Calculations on WCdBa₂O₆ (I4/m) with r²SCAN yield a cell volume of 292.2 Å³ and a number of atoms in the cell of 20.
With GGA-PBE, we obtain for hexagonal GaYN<sub>2</sub> (P-6m2, no. 187) a cell volume (Z = 1) of 59.82 Å³ and a volume per atom of 14.95 Å³.
Calculations on cubic CdO<sub>2</sub> (Pa-3, no. 205) with MACE-MPA-0+D3(BJ) (machine-learned potential) yield a cell volume of 152.4 Å³ and a number of formula units Z of 4.
Calculations on triclinic V<sub>2</sub>O<sub>5</sub> (P-1, no. 2) with HISS (remark: doubtful: it relaxed to a cell whose proportions differ from the given one's by over 8%) yield a cell volume of 191.4 Å³ and a number of atoms in the cell of 14.